Computed values

When BaAl4Se7 (space group Pmn21) is calculated with r2SCAN+rVV10, the enthalpy of formation is -1.29 eV/atom.
We ran hybrid DFT (HSE06) on C on Al's site next to Zn on Al's site in alpha-Al2O3 (space group R-3c) and found that its acceptor ionization energy (−/0) is 5.19 eV, its (−/0) thermodynamic transition level below the conduction band edge is 2.92 eV, its (2−/−) thermodynamic transition level above the valence band edge is 5.43 eV and its (2−/−) thermodynamic transition level below the conduction band edge is 2.67 eV.
When hole-type charge carriers in VO(PO4) (space group P4/n) is calculated with r2SCAN + spin-orbit coupling, the Seebeck coefficient S at T = 600 K and doping concentration 1e+18 cm⁻³ is 707 μV K⁻¹, the Seebeck coefficient S at T = 600 K and doping concentration 1e+19 cm⁻³ is 509 μV K⁻¹, the Seebeck coefficient S at T = 600 K and doping concentration 1e+20 cm⁻³ is 314 μV K⁻¹ and the Seebeck coefficient S at T = 600 K and doping concentration 1e+21 cm⁻³ is 142 μV K⁻¹.
We ran DFT (PBEsol) on GaAsS4 (space group I-4) (remark: without LO-TO splitting) and found that its highest phonon wavenumber at q = 0 (without LO–TO splitting) is 400 cm^-1.